Crystal, Symmetry, Functional, ΔE(VB1–VB2) [eV]
Na2ZrCl6 (sodium zirconium chloride), R-3, r2SCAN+rVV10, 0.15